Formula & Space group & Case & Functional & Result \\
\hline
C12H12ClCuN5O6 & No. 2 & - & DFT-HSE06 & theoretical band-gap energy 3.76 eV \\
Hf2ZnNi3Al2 & No. 115 & - & HISS+SOC & mean density of states in a window of roughly ±0.2 eV centred on E_F 0.324 states/eV per atom \\
Sc5Ru6Sb & Immm & - & DFT-r2SCAN & electronic DOS at the Fermi energy 0.47 per eV per atom \\
Bi2Ge2Se5 (0001) & No. 164 & - & r2SCAN+D4 & surface energy 0.13 J m⁻² \\
K2NaAlAs2 (010) & No. 72 & - & r2SCAN+rVV10 & surface ionization potential (IP) 2.10 eV \\
InNbO4 & Pnc2 & electrons & r2SCAN + SOC & maximum S²σ/τ at room temperature 22 ×10¹⁰ W/(m K² s); maximum S²σ/τ at 600 K 28 ×10¹⁰ W/(m K² s); maximum S²σ/τ at 900 K 27 ×10¹⁰ W/(m K² s) \\
Fe8Co & I4/mmm & - & PBEsol+DMFT & max. long-lived d moment (PM state) 2.016 Bohr magnetons; largest equal-time local magnetic moment of any d shell 2.471 Bohr magnetons \\
CuAu-ordered Ga0.5Al0.5As & - & - & DFT-r2SCAN & fixed-lattice dE_CBM/dT at room temperature -0.15 meV/K; ZPR_c at fixed lattice constants -22 meV; electron–phonon renormalisation of the conduction band minimum at room temperature with fixed lattice parameters -54 meV \\
Al2SiTe & No. 122 & Te_Al center & r2SCAN+rVV10 with HSE06 band edges & free-to-bound emission linewidth at room temperature (hole capture in charge state -1) 0.22 eV \\
Ba3In(BO3)3 & R-3 & (31-42) surface, ending in Ba (out of Ba3B3O3) over O, half a plane of O, half a plane of O, Ba2B3O3 (out of Ba3B3O3) and 3 O & DFT-r2SCAN & surface energy 0.98 J m⁻² \\
Zr4Fe2Pt2SbAs3 & No. 5 & biaxially strained by -3% in the (100) plane & DFT-r2SCAN & largest As–ligand distance in the first coordination shell 3.170 angstrom; perpendicular strain ε_⊥ along the (100) normal 2.827 % \\
LuGaF6 & R-3 & - & DFT-PBEsol & cell volume per atom 15.6 Å³ per atom \\